Simulation summary

crystal; space group; functional; result
Mn3Co4; I4/mmm; PBEsol; "unit cell volume 153.6 Å³; number of formula units Z 2"
hexagonal MoWS4; No. 187; PBE+D3(BJ); "volume of the conventional unit cell 104.0 Å³; number of formula units Z 1; volume per atom 17.34 Å³"
Nb4C2SnS; P-6m2; rVV10; "unit-cell volume 122.4 Å³; number of formula units Z 1"
MgSnI4; P3m1; r2SCAN+rVV10; conventional cell volume (Z = 1) 222.3 Å³
MoNi4; C2/m; PET-OMat-S (machine-learned potential); "conventional cell volume 119.3 Å³; number of atoms in the cell 10"
AlGe6VO16; Pmmm; r2SCAN+rVV10; "unit cell volume (24 atoms) 222.0 Å³; volume per atom 9.250 Å³"
rhombohedral GeBi2S2Te2; No. 166; LDA; "volume of the unit cell (hexagonal axes) 542.0 Å³; number of formula units Z 3"
BaMgOS; P63mc; SevenNet-l3i5 (machine-learned potential); "unit cell volume 185.7 Å³; number of atoms in the cell 8; volume per atom 23.22 Å³"